According to EAM (force field), columbium has a unit cell volume of 36.20 Å³ and a number of atoms in the cell of 2.

At the DFT-LDA level, SrSb [P-62m] shows a cell volume V (12 atoms) of 414.5 Å³.

According to HSE06 hybrid DFT, rock salt zirconium(III) nitride [Fm3̄m] has a unit-cell volume of 94.95 Å³ and a number of formula units Z of 4.

According to DFT-LDA, monoclinic ditin trisulfide [C2/m] has a unit-cell volume (20 atoms) of 459.9 Å³.

At the r2SCAN+U level, orthorhombic Ni₂Gd₂O₅ [Ima2] shows a cell volume (36 atoms) of 448.2 Å³ and a volume per atom of 12.45 Å³.

At the RPBE level, cubic cesium cadmium trichloride [Pm3̄m] shows a unit cell volume of 162.5 Å³, a number of formula units Z of 1 and a volume per atom of 32.50 Å³.

At the MACE-MPA-0 (machine-learned potential) level, YSbO4 [I41/amd] shows a volume of the conventional unit cell (24 atoms) of 364.1 Å³.

At the r2SCAN+rVV10 level, PtCOCl2 [P42/m] shows a unit cell volume (20 atoms) of 416.0 Å³ and a volume per atom of 20.80 Å³.

At the r2SCAN+U level, LaUMoO6 [P-31c] shows a cell volume of 274.1 Å³ and a number of formula units Z of 2.

According to r2SCANh, triclinic VTi₁₅O₂₄ [P1] has a volume of the unit cell (Z = 1) of 419.6 Å³.

At the DFT-LDA level, SnGe6Si [Cm] shows a cell volume V of 377.2 Å³ and a number of formula units Z of 2.

According to PET-OMAD-S (machine-learned potential), TiNb2WN4 [Pmm2] has a unit cell volume of 80.06 Å³ and a number of formula units Z of 1.

According to r2SCAN+rVV10, Bi3AlS6 [P21/m] has a cell volume V (20 atoms) of 489.8 Å³ and a volume per atom of 24.49 Å³.

According to r2SCAN+rVV10, hexagonal VMnMgTe₃ [P6̄c2] has a unit cell volume (12 atoms) of 291.7 Å³ and a volume per atom of 24.31 Å³.

According to r2SCAN meta-GGA, NaGaSe2 [I4/mcm] has a conventional cell volume (Z = 4) of 369.9 Å³.

According to r2SCAN meta-GGA, monoclinic potassium bisulfide [P2₁/m] has a unit-cell volume (Z = 2) of 138.8 Å³.